Calculated properties

orthorhombic cerium nickel ruthenium boride (CeNiRu2B2) (Cmmm), (201)-oriented surface; r²SCAN (remark: on (201), O next to Ce and Ru, H to B and Ru); H2O dissociated-state energy with the fragments next to each other (r2SCAN meta-GGA) -1.91 eV
orthorhombic yttrium oxytungstate (Y2WO6) (P2_12_12_1); r²SCAN; 1D u_rms(Y) at 298 K 0.070 angstrom; 1D u_rms(W) at 298 K 0.061 angstrom; 1D u_rms(O) at 298 K 0.083 angstrom
monoclinic strontium cerium copper sulfide (Sr2CeCu2S5) (C2/m); r²SCAN; splitting of the top two valence bands 0.00 eV
cubic SrPt4Bi intermetallic (F-43m); r²SCAN; electric field gradient (EFG) Vzz at strontium nuclei 0.00 ×10²¹ V/m²; electric field gradient (EFG) Vzz at bismuth nuclei 0.00 ×10²¹ V/m²
rhombohedral PbS4Te2Zn5 (R3); HSE; strong-absorption edge at α = 10 × 10⁴ cm⁻¹ 3.461 eV; optical reflectivity at a wavelength of 589 nm 19.92 %; refractive index at 589 nm 2.612; k at 589 nm 0.000; refractive index at 193 nm 2.293; k at 193 nm 1.876
tetragonal PdPt4Ag intermetallic (P4/mmm); r²SCAN; shear elastic modulus 56.4 GPa; Young's modulus (Y) 156 GPa; Poisson's ratio ν 0.38; density ρ 17.8 g cm⁻³; modulus of hydrostatic compression 215 GPa
triclinic Ag2BaGeSTe3 (P1); r2SCAN+SOC (remark: The undoped crystal's own electrons and holes change the coefficient by 10 μV/K or more up to 10¹⁹ per cm³ at 600 K and up to 10¹⁹ at 900 K, and the second set's often at heavier doping and lower temperature too. Those values, of which some even have their sign reversed, hang on the gap, and on giving electrons and holes the same relaxation time. r2SCAN usually makes a gap too narrow. HSE06 gives these bands a gap of 0.65 eV); undoped thermopower S at 300 K with relaxation time inversely proportional to the DOS -123 μV/K; undoped thermopower S at 600 K with relaxation time inversely proportional to the DOS -88 μV/K; undoped thermopower S at 900 K with relaxation time inversely proportional to the DOS -68 μV/K
orthorhombic cesium cobalt palladium selenide (Cs2CoPd2Se4) (Fmmm); HSE; V/N 30.6 A^3/atom
YMg7Ag5 (Imm2); r²SCAN; CIELAB lightness L* 86; a* (CIELAB colour) 2; color parameter b* 10; CIELAB chroma C* 10
P-3m1 BaMg2Bi2(0001) on P213 ZrOS(100); r2SCAN+rVV10 with HSE06 band edges; hole barrier from BaMg2Bi2 into ZrOS 2.85 eV; electron barrier from ZrOS into BaMg2Bi2 -0.06 eV
monoclinic gallium oxide, Sn_Ga-S_O; HSE; M_tot (q = +3) 0 μB; M_tot (q = +1) 0 μB
monoclinic FHNa2O (P2_1/m); r2SCAN+rVV10; me* at 10° from a 0.53 m0; me* at 10° from the ab-plane normal 0.54 m0; effective mass of electrons along the crystallographic b axis 0.55 m0